Calculated properties

* Ni$_{2}$AgGa (I4/mmm): HSE03+SOC unit-cell volume 103.6 Å³, number of formula units Z 2
* Mg$_{2}$CdCl$_{6}$ (P-31m): PBE+D3(BJ) unit-cell volume (Z = 1) 208.6 Å³
* Hf4N (Pm-3m): r²SCAN unit-cell volume (5 atoms) 90.80 Å³, volume per atom 18.16 Å³
* gadolinium orthoferrite (Pnma): r²SCAN unit-cell volume 229.4 Å³, number of formula units Z 4, volume per atom 11.47 Å³
* K$_{2}$AgAuZrTe$_{4}$ (C222): BLYP unit-cell volume 677.4 Å³, number of atoms in the cell 18
* ZrSnS$_{4}$ (Cmmm): PBEsol unit-cell volume 272.9 Å³, number of formula units Z 2
* nickel disilicide (Pnnm): PBEsol unit-cell volume 80.20 Å³, number of atoms in the cell 6
* Ti$_{8}$FeCo$_{3}$In$_{4}$ (P1): PET-OMat-S (machine-learned potential) unit-cell volume 270.8 Å³, number of atoms in the cell 16, volume per atom 16.92 Å³
* antifluorite diberyllium boride: HSE06 unit-cell volume 94.80 Å³, number of atoms in the cell 12
* Ga$_{7}$As$_{6}$Bi (I-4m2): GFN1-xTB (tight binding) unit-cell volume (Z = 2) 722.7 Å³
* Hf5ZrIr4Cu2 (C2/m): r²SCAN unit-cell volume (24 atoms) 412.3 Å³
* CsRbSbF5 (Cmcm): r²SCAN unit-cell volume (Z = 4) 651.5 Å³